With DFT (r2SCAN), we obtain for KPt2Zn2 (P-3m1, #164) a magnetization M of 0.00 μB/atom.